Simulation summary

tetragonal TaPt<sub>2</sub>Ag [I4/mmm]; PET-OMat-S (machine-learned potential); unit cell volume 129.8 Å³; number of formula units Z 2; volume per atom 16.22 Å³
tetragonal TiZrGe<sub>2</sub>As<sub>2</sub> [P4mm]; MACE-MPA-0 (machine-learned potential); cell volume V 105.4 Å³; number of atoms in the cell 6
tetragonal Ti<sub>2</sub>Al<sub>3</sub> [P4/m]; DFT (r2SCAN); unit cell volume 158.8 Å³; number of formula units Z 2
monoclinic KSr<sub>2</sub>Ni<sub>2</sub>O<sub>6</sub> [C2/c]; r2SCAN+U; volume of the unit cell 562.8 Å³; number of atoms in the cell 44
monoclinic Li<sub>3</sub>TaSe<sub>2</sub>Te<sub>2</sub> [Cm]; MACE-MPA-0 (machine-learned potential); cell volume 540.8 Å³; number of formula units Z 2
orthorhombic BaNi<sub>2</sub>Al<sub>5</sub> [Immm]; DFT (r2SCAN); unit cell volume (16 atoms) 292.3 Å³; volume per atom 18.27 Å³
hexagonal Zr<sub>2</sub>HgC [P6<sub>3</sub>/mmc]; DFT (PBEsol); volume of the conventional unit cell 139.8 Å³; number of atoms in the cell 8; volume per atom 17.47 Å³
B2 RuAl [Pm-3m]; DFT (r2SCAN); conventional cell volume 26.53 Å³; number of formula units Z 1
tetragonal ordered LiBr<sub>0.5</sub>Cl<sub>0.5</sub> [P4/mmm]; DFT (r2SCAN); unit-cell volume 73.74 Å³; number of atoms in the cell 4
fluoborite (Mg<sub>3</sub>(BO<sub>3</sub>)F<sub>3</sub>); DFT (r2SCAN); cell volume (20 atoms) 207.4 Å³
tetragonal ZrTiCu [P4/nmm]; MACE-MPA-0 (machine-learned potential); cell volume V (6 atoms) 104.7 Å³
trigonal PdAu<sub>3</sub>Sb<sub>6</sub> [P3m1]; DFT (PBEsol); unit cell volume 239.0 Å³; number of atoms in the cell 10
monoclinic TlNaTeBr<sub>4</sub>Cl<sub>2</sub> [C2]; DFT (LDA) (remark: doubtful: it relaxed to a cell whose proportions differ from the given one's by over 8%); volume of the conventional unit cell 562.6 Å³; number of atoms in the cell 18
monoclinic Mg<sub>3</sub>InHf<sub>4</sub>Co<sub>6</sub> [Pm]; DFT (r2SCAN); volume of the conventional unit cell 224.8 Å³; number of atoms in the cell 14
Ga4AlSb5 [I-4]; DFT (r2SCAN); volume of the conventional unit cell (20 atoms) 579.2 Å³
LiMnSb [P4/nmm]; r2SCAN+rVV10; volume of the conventional unit cell (6 atoms) 123.4 Å³